{"compound": "amorphous AlSiOxNy (Al:Si = 55:45, O:N = 71:29)", "method": "r2SCAN+rVV10", "remark": "a learned potential made the glass; this method failed its lab check; its conductivities tend to be low", "Allen–Feldman (AF) thermal conductivity at T = 300 K [W/(m K)]": 1.27, "thermal diffusivity κ/(ρc) at 300 K [mm²/s]": 0.582}
{"compound": "amorphous B39N27H23Si11 at 2.801 g/cm³", "method": "r2SCAN+rVV10", "remark": "a learned potential made the glass; the glass is under strong stress; this method failed its lab check; its conductivities tend to be low", "Allen–Feldman (AF) thermal conductivity at T = 300 K [W/(m K)]": 1.40, "thermal diffusivity κ/(ρc) at 300 K [mm²/s]": 0.575}
{"compound": "amorphous HfSiOxNy (Hf:Si = 62:38, O:N = 89:11)", "method": "r2SCAN+rVV10", "remark": "a learned potential made the glass; this method failed its lab check; its conductivities tend to be low", "Allen–Feldman (AF) thermal conductivity at T = 300 K [W/(m K)]": 0.673, "thermal diffusivity κ/(ρc) at 300 K [mm²/s]": 0.301}
{"compound": "amorphous Sn0.43In0.33Ga0.24O1.71", "method": "r2SCAN+rVV10", "remark": "a learned potential made the glass; this method failed its lab check; its conductivities tend to be low", "Allen–Feldman (AF) thermal conductivity at T = 300 K [W/(m K)]": 0.820, "thermal diffusivity κ/(ρc) at 300 K [mm²/s]": 0.328}
{"compound": "amorphous Ge0.39Te0.33Se0.28", "method": "r2SCAN+rVV10", "remark": "a learned potential made the glass; this method failed its lab check; its conductivities tend to be low", "Allen–Feldman (AF) thermal conductivity at T = 300 K [W/(m K)]": 0.144, "thermal diffusivity κ/(ρc) at 300 K [mm²/s]": 0.111}
{"compound": "amorphous Sn0.7In0.2Zn0.1O1.8", "method": "r2SCAN+rVV10", "remark": "a learned potential made the glass; this method failed its lab check; its conductivities tend to be low", "Allen–Feldman (AF) thermal conductivity at T = 300 K [W/(m K)]": 0.783, "thermal diffusivity κ/(ρc) at 300 K [mm²/s]": 0.317}
{"compound": "amorphous Ge0.27Te0.26Se0.26S0.21", "method": "r2SCAN+rVV10", "remark": "a learned potential made the glass; this method failed its lab check; its conductivities tend to be low", "Allen–Feldman (AF) thermal conductivity at T = 300 K [W/(m K)]": 0.129, "thermal diffusivity κ/(ρc) at 300 K [mm²/s]": 0.104}
{"compound": "amorphous In0.66Sn0.23Al0.11O1.615", "method": "r2SCAN+rVV10", "remark": "a learned potential made the glass; this method failed its lab check; its conductivities tend to be low", "Allen–Feldman (AF) thermal conductivity at T = 300 K [W/(m K)]": 0.771, "thermal diffusivity κ/(ρc) at 300 K [mm²/s]": 0.315}